Simulation summary

r2SCAN run on PdCu3Au4 [P4/mmm] finished: cell volume = 119.4 Å³, number of formula units Z = 1, volume per atom = 14.93 Å³
HSE06 run on bismuth technetium oxide Bi4Tc3O12 [No. 41] finished: cell volume = 1015 Å³, number of formula units Z = 4, volume per atom = 13.35 Å³
PBEsol run on strontium mercury tin germanide Sr3Hg2SnGe [No. 15] finished: cell volume = 851.7 Å³, number of formula units Z = 4, volume per atom = 30.42 Å³
HSE06 run on Os4O5 [Cmcm] finished: cell volume (Z = 4) = 433.2 Å³